{"compound": "Ba₄Bi₃MgO₁₂", "space_group": "#229", "method": "r2SCAN meta-GGA", "mean interband ε2 from 800 to 2500 nm": 0.22}